Simulation summary

Compound  Symmetry  Method  Electron effective mass [m_0]
V4O3F9  P1  r²SCAN+U  5.20